DFT results

| Formula | Space group | Case | Method | Remark | Result |
|---|---|---|---|---|---|
| NiSn3Sr | I4mm | - | r2SCAN meta-GGA | - | shear modulus 28.8 GPa; Young's modulus 75.4 GPa; Poisson ratio 0.31; density 6.80 g/cm³; hydrostatic bulk modulus 65.1 GPa; universal anisotropy index 0.07 |
| FeIn2Te4 | I-42m | - | r2SCAN+rVV10 | - | mean spins with what they induce (Fe) 4 μB |
| Cu4Ni3 | R3m | - | PET-OMat-S (machine-learned potential) | - | bulk modulus 169 GPa |
| P-4m2 InGaAs2(100) [zincblende (110)] on R-3m Ba2PCl(10-14) | - | - | r2SCAN+rVV10 | - | work of separation 0.668 J/m²; shortest distance across 2.58 Å; interface dipole 1.36 eV |
| LaPt2Al4 | Pnma | - | r2SCAN meta-GGA | - | mean Bader charge (La) 1.54 e; mean Bader charge (Pt) -3.79 e; mean Bader charge (Al) 1.51 e |
| Cd0.5Zn0.5S/Ge interface (substrate: GaAs(110)) | - | - | HSE06+SOC | this method failed a lab check: barrier for electrons | electron barrier from the first layer into the second 0.203 eV |
| Hf3Ir2Zn | Cmmm | - | r2SCAN meta-GGA | - | electrons per atom (filled shells, Hf 5d) 3.1; band centre from the Fermi level (filled shells, Hf 5d) -3.26 eV; electrons per atom (filled shells, Ir 5d) 8.0; band centre from the Fermi level (filled shells, Ir 5d) -3.65 eV; electrons per atom (filled shells, Zn 3d) 9.9; band centre from the Fermi level (filled shells, Zn 3d) -7.92 eV |
| Na3Sc2Se6Y | C2/m | - | r2SCAN shifted to the HSE06 gap | - | calculated onset above band gap 0.74 eV; onset of direct absorption at 10 per μm 3.23 eV; direct absorption at 589 nm 0.00 per μm; efficiency of an ideal solar cell 0.5 μm thick by direct absorption 2.5 % |
| AuHfZn2 | F-43m | - | r2SCAN meta-GGA | - | states at the Fermi level per eV per atom of its element (Hf 5d) 0.59; states at the Fermi level per eV per atom of its element (Au 5d) 0.092; states at the Fermi level per eV per atom of its element (Zn 3d) 0.008 |
| As2IrLa2O2Rh | P-4m2 | - | r2SCAN meta-GGA | metallic, and in good metals electrons carry most of the heat | bulk over shear modulus 2.03; longitudinal sound speed 4.49 km/s; transverse sound speed 2.45 km/s; mean sound speed 2.73 km/s; Debye temperature 309 K; minimum lattice thermal conductivity 0.76 W/(m K) |
| BaBiSb | P3m1 | - | r2SCAN+rVV10 | - | nearest neighbours (Bi–Sb) 3.05 Å; nearest neighbours (Ba–Sb) 3.67 Å |
| CuHf2N | P63/mmc | - | r2SCAN, harmonic | - | lowest optical phonon at Γ (negative if imaginary) by r2SCAN 35 cm⁻¹; highest phonon at Γ without the LO shift by r2SCAN 501 cm⁻¹; lowest phonon among the waves that double the cell (negative if imaginary) by r2SCAN 24 cm⁻¹; most imaginary phonon (negative, or 0 if there is none) by r2SCAN -31 cm⁻¹; top of the phonon spectrum by r2SCAN 523 cm⁻¹ |
| Cl6InRbTl | P312 | - | r2SCAN+rVV10 | - | nearest neighbours (In–Cl) 2.53 Å; nearest neighbours (Tl–Cl) 2.83 Å; nearest neighbours (Rb–Cl) 3.23 Å |
| Sr2InRh3O8 | R3m | at 600 K | r2SCAN meta-GGA | - | lattice thermal conductivity 1.6 W/(m K); isotopically pure lattice thermal conductivity 1.6 W/(m K); lattice thermal conductivity in 100 nm grains 1.5 W/(m K); lattice thermal diffusivity 0.58 mm²/s; isochoric heat capacity 2.73 MJ/(m³ K); heat capacity weighted anharmonic linewidth percent of frequency 6.5 |
| C4NbSi2Ta | P3m1 | ε_biax = -1.5% in the (10-10) plane | r2SCAN meta-GGA | - | volume 12.0 Å³ per atom |
| AgF8Ra2 | Immm | - | r2SCAN meta-GGA | - | field gradient Vzz (Ag) -26.9 ×10²¹ V/m²; field gradient's asymmetry (Ag) 0.20; field gradient Vzz (Ra) 25.1 ×10²¹ V/m²; field gradient's asymmetry (Ra) 0.09 |